Cs2W3O9(TeO3) (space group P63); vdW-DF3-opt2; volume of the conventional unit cell (36 atoms) 577.1 Å³
ordered Ag₂PtIn₀.₅Al₀.₅ (space group P6̄m2); SG4; volume of the conventional unit cell (8 atoms) 141.9 Å³; volume per atom 17.74 Å³
strontium copper silicide SrCu₂Si (space group P6₃/mmc); HSE06; volume of the conventional unit cell 159.8 Å³; number of formula units Z 2; volume per atom 19.97 Å³
manganese titanium selenide Mn₂TiSe₄ (space group Cm); r2SCAN; volume of the conventional unit cell (14 atoms) 299.4 Å³
In₃PAs₂ (space group Pmm2); GFN1-xTB (tight binding); volume of the conventional unit cell (12 atoms) 330.2 Å³
S (space group C222₁); rVV10; volume of the conventional unit cell 196.4 Å³; number of atoms in the cell 8; volume per atom 24.55 Å³
yttrium magnesium oxide Y₂Mg₂O₅ (space group P3̄m1); r2SCAN; volume of the conventional unit cell 113.5 Å³; number of atoms in the cell 9; volume per atom 12.61 Å³
ZrGe3Si2N8 (space group Pm); r2SCAN; volume of the conventional unit cell 174.0 Å³; number of formula units Z 1
niobium tungsten sulfide NbWS₄ (space group P1); PBE+D3(BJ); volume of the conventional unit cell 106.4 Å³; number of atoms in the cell 6
KCuNbN2 (space group P-4m2); PBE; volume of the conventional unit cell (5 atoms) 87.79 Å³; volume per atom 17.56 Å³
mercury beryllium fluoride HgBeF₄ (space group I4₁/amd); r2SCAN+rVV10; volume of the conventional unit cell (24 atoms) 297.1 Å³
Sr8Hg7CdS16 (space group P-1); HSEsol; volume of the conventional unit cell (32 atoms) 843.2 Å³
Tl₂NiC₂O₆ (space group R3̄); PBE+U; volume of the conventional unit cell (hexagonal axes) 531.0 Å³; number of atoms in the cell 33; volume per atom 16.09 Å³
Cu₂ZnSiSe₂S₂ (space group C2); HSE06; volume of the conventional unit cell (16 atoms) 318.1 Å³; volume per atom 19.88 Å³
Hf₅O₂N₅ (space group C2/m); r2SCAN; volume of the conventional unit cell 278.6 Å³; number of atoms in the cell 24
cadmium magnesium sulfide Cd₂MgS₃ (space group P6₃mc); r2SCAN+D4; volume of the conventional unit cell (12 atoms) 290.7 Å³; volume per atom 24.22 Å³